Crystal  Space group  Case  Theory  Remark  Result
CuMnSnSe4  Imma, No. 74  -  r2SCAN meta-GGA  -  C11 105 GPa; C12 34.2 GPa; C13 54.9 GPa; C22 114 GPa; C23 61.6 GPa; C33 85.3 GPa
Mg2NbPd3  P4/mmm, No. 123  -  r2SCAN meta-GGA  -  ⟨ε2^inter⟩ (800–2500 nm) 42
Y8Ge3SbTe4  R-3m, No. 166  -  r2SCAN+rVV10  -  width of the photon-energy range with hyperbolic dispersion 0.00 eV; ⟨ε2^inter⟩ (800–2500 nm) 4.5
tricalcium tungstate (Ca3WO6)  R-3, No. 148  calcium-on-tungsten antisite defect (Ca_{W}), at (0, 0, 0.5) on the 3b Wyckoff position  r2SCAN with HSE06 band edges  further charges may be stable  (0/-2) transition level above the valence band 2.05 eV; (0/-2) transition level below the conduction band 2.83 eV; (-3/-4) transition level above the valence band 3.25 eV; (-3/-4) transition level below the conduction band 1.62 eV
kesterite Cu2ZnGeTe4  -  -  r2SCAN + SOC  The undoped crystal's own electrons and holes change the coefficient by 10 μV/K or more up to 10²⁰ per cm³ at 300 K, up to 10²⁰ at 600 K and up to 10²⁰ at 900 K, and the second set's often at heavier doping and lower temperature too. Those values, of which some even have their sign reversed, hang on the overlap, and on giving electrons and holes the same relaxation time. r2SCAN can close a real gap. HSE06 gives these bands a gap of 0.37 eV  intrinsic Seebeck coefficient at 300 K with DOS scattering -40 μV/K; intrinsic Seebeck coefficient at 600 K with DOS scattering -35 μV/K; intrinsic Seebeck coefficient at 900 K with DOS scattering -23 μV/K
CsLiO2Cl  Cm  -  LAK  -  calculated VBM–CBM gap 0.00 eV
benitoite-type BaSi4O9  -  -  r2SCAN meta-GGA  -  maximum polar LO phonon wavenumber 1139 cm^-1
Zr6IrAs2  P-62m, No. 189  -  r2SCAN meta-GGA  -  width of the photon-energy range with hyperbolic dispersion 0.00 eV; ⟨ε2^inter⟩ (800–2500 nm) 38
YRh2B2  Fddd, No. 70  -  r2SCAN meta-GGA  -  ratio of absorption cross-section to particle volume for a small sphere suspended in water at wavelengths of 400 to 700 nm 14 μm²/μm³; ratio of absorption cross-section to particle volume for a small sphere suspended in water at wavelengths of 700 to 1350 nm 8.7 μm²/μm³
Hf2ZrO  Cc, No. 9  -  MS-B86bl  -  ΔEf -1.33 eV/atom
Rb2HgTeS  P2_1/m, No. 11  -  r2SCAN+rVV10  -  C46 -2.1 GPa
Ca4MgIn3  R-3m, No. 166  -  r2SCAN meta-GGA  -  ΔEf -0.48 eV/atom
YbZnPb  P6_3mc, No. 186  -  r2SCAN meta-GGA  -  free-carrier plasma energy without interband screening 2.31 eV; smallest principal value of unscreened ħω_p 1.51 eV; energy of the lowest plasmon mode 12.02 eV; absorptance averaged over the solar spectrum in the opaque limit 45 %; T_vis of a 10 nm film 10 %; width of the photon-energy range with hyperbolic dispersion 0.00 eV
RbPdH2  Cmcm, No. 63  -  r2SCAN meta-GGA  -  product of resistivity and electron mean free path along the least favourable axis 498 ×10⁻¹⁶ Ω m²
SrMgIn4  Immm, No. 71  -  r2SCAN meta-GGA  -  Im ε_inter at ħω = 3 eV 12; Im ε_inter at ħω = 5 eV 3.2
Ti3Ga  Pm-3n, No. 223  -  r2SCAN meta-GGA  -  dNN(Ti–Ti) 2.53 Å; Ti–Ga nearest-neighbor distance 2.83 Å
CdBeTe2  Cm, No. 8  -  r2SCAN+rVV10  -  VB1–VB2 splitting 0.20 eV
PbUO4  Pbcm  -  r2SCAN meta-GGA  -  DOS effective mass md* of the conduction band 26 m0; conduction-band effective DOS at 300 K 3.3e+21 cm⁻³; splitting between the lowest and second-lowest conduction bands 0.00 eV; effective mass of holes 0.97 m0; DOS effective mass m*_DOS (holes) 0.97 m0; valence band effective density of states Nv at 300 K 2.4e+19 cm⁻³
Ni3AlSi2  P-3m1  -  r2SCAN meta-GGA  -  ratio of absorption cross-section to particle volume for a small sphere suspended in water at wavelengths of 400 to 700 nm 19 μm²/μm³; ratio of absorption cross-section to particle volume for a small sphere suspended in water at wavelengths of 700 to 1350 nm 6.1 μm²/μm³
film of Os(0001) on LaInO3(001)  -  -  r2SCAN+rVV10  this method failed a lab check: a work of adhesion's change between two substrates  work of separation (WoS) 2.14 J m⁻²; min(W_sep, 2γ_metal) 2.14 J m⁻²; contact angle (CA) 114 deg
Sn6STe5  P-3m1, No. 164  cell parameters taken from Pb6STe5  MACE-MPA-0 (machine-learned potential)  -  min. optical phonon freq. at Γ (imag. as negative) -83.86 cm^-1
Pd2InAl  P4/mmm, No. 123  -  r2SCAN meta-GGA  -  density of states at the Fermi level 0.31 per eV per atom
Zr2CoIrSb2  Pm, No. 6  -  r2SCAN meta-GGA  -  C11 256 GPa; C12 100 GPa; C13 103 GPa; C22 253 GPa; C23 102 GPa; C33 254 GPa
CeNiRu2B2  Cmmm, No. 65  -  r2SCAN meta-GGA  -  ΔEf -0.58 eV/atom